Simulation summary

Calculations on Nb3W3Co6Ag [Cm] with r2SCAN meta-GGA yield a unit-cell volume of 351.8 Å³ and a number of atoms in the cell of 26.
With PET-OMAD-S (machine-learned potential), we obtain for rock-salt strontium telluride [Fm-3m] a cell volume of 288.5 Å³ and a number of formula units Z of 4.
With PET-MAD-S 1.6 (machine-learned potential), we obtain for TaWMoP3 [Amm2] a conventional cell volume of 178.6 Å³ and a number of atoms in the cell of 12.
Calculations on NiPtSi2 [Pmn21] with HSE06 hybrid DFT yield a unit cell volume (8 atoms) of 107.7 Å³.
With HSE06+D3, we obtain for ordered InSb0.5As0.5 [P-4m2] a conventional cell volume (4 atoms) of 121.1 Å³.
Calculations on ScNbGe [I4/mmm] with r2SCAN meta-GGA yield a unit-cell volume (Z = 4) of 226.4 Å³ and a volume per atom of 18.87 Å³.
With r2SCAN meta-GGA, we obtain for Zn2MoO4(SeO3) [P21] a unit cell volume (22 atoms) of 306.5 Å³ and a volume per atom of 13.93 Å³.
With r2SCAN meta-GGA, we obtain for L12 NbRh3 a unit cell volume (4 atoms) of 57.80 Å³ and a volume per atom of 14.45 Å³.
Calculations on ZrWCoSi2 [F222] with r2SCAN+rVV10 yield a unit cell volume (20 atoms) of 302.5 Å³ and a volume per atom of 15.13 Å³.
Calculations on AuGa2Bi [P-3m1] with DFT (PBE) yield a unit cell volume (Z = 2) of 191.0 Å³.
With r2SCAN+rVV10, we obtain for Ta3Te2 [I4/mmm] a unit cell volume of 223.4 Å³ and a number of atoms in the cell of 10.
With r2SCAN meta-GGA, we obtain for Ag2GaBTe2Se2 [C2] a unit cell volume (Z = 2) of 394.3 Å³.
With DFT (PBE), we obtain for RbInTe2 [I4/mcm] a conventional cell volume (16 atoms) of 618.4 Å³ and a volume per atom of 38.65 Å³.
With PET-MAD-S 1.6+D3(BJ) (machine-learned potential), we obtain for C24H16S2 [P21/c] a cell volume V of 815.7 Å³, a number of formula units Z of 2 and a volume per atom of 9.711 Å³.
With r2SCAN meta-GGA, we obtain for Sm2MnFeO6 [P21/c] a conventional cell volume (Z = 2) of 232.6 Å³.
With r2SCAN+U, we obtain for CsFe2O4 [P6322] a conventional cell volume (Z = 2) of 258.0 Å³ and a volume per atom of 18.43 Å³.
Calculations on ThMn12-type Be12Ti with DFT (PBEsol) yield a volume of the unit cell (26 atoms) of 220.4 Å³ and a volume per atom of 8.478 Å³.
With r2SCAN meta-GGA, we obtain for ReNi [P4/mmm] a volume of the unit cell of 25.10 Å³ and a number of atoms in the cell of 2.
Calculations on LaYBi [P4/nmm] with HSE06 hybrid DFT yield a cell volume of 195.1 Å³ and a number of formula units Z of 2.
Calculations on NaCr3Se3S2 [P21/m] with DFT (PBE) yield a unit cell volume (Z = 2) of 358.6 Å³.
With optB86b-vdW, we obtain for AgTiO2F [Ima2] a unit cell volume (Z = 4) of 234.2 Å³.
With r2SCAN+rVV10, we obtain for Sr(SH)Br [P63mc] a cell volume (8 atoms) of 207.1 Å³ and a volume per atom of 25.89 Å³.
With r2SCAN meta-GGA, we obtain for ordered BeGeP1.5As0.5 [C2] a cell volume (16 atoms) of 288.3 Å³.
Calculations on PON [P41] with r2SCAN meta-GGA yield a unit-cell volume of 147.1 Å³ and a number of formula units Z of 4.
With PBE+D3(BJ), we obtain for ordered Al0.25In0.75N [Pmm2] a unit-cell volume of 113.7 Å³, a number of atoms in the cell of 8 and a volume per atom of 14.21 Å³.
Calculations on Cu2MgSnS4 (copper magnesium tin sulfide) [I-42m] with r2SCAN meta-GGA yield a unit-cell volume of 330.6 Å³ and a number of atoms in the cell of 16.
With rev-vdW-DF2, we obtain for SnHfS2Se2 [P2/m] a unit-cell volume (6 atoms) of 147.6 Å³ and a volume per atom of 24.60 Å³.
Calculations on MoCrSb4 [P2] with DFT (PBE) yield a unit cell volume (6 atoms) of 141.9 Å³.
Calculations on HfZrAsP [P63mc] with DFT (PBEsol) yield a unit cell volume of 148.5 Å³ and a number of formula units Z of 2.
With MACE-MPA-0+D3(BJ) (machine-learned potential), we obtain for Sb2S3 [R-3m] a unit-cell volume (hexagonal axes, 15 atoms) of 353.6 Å³.
With r2SCAN-L, we obtain for rutile tin dioxide [P42/mnm] a cell volume of 73.47 Å³ and a number of atoms in the cell of 6.
Calculations on NbTaSi2C4 [P3m1] with HSEsol yield a unit cell volume (8 atoms) of 96.50 Å³.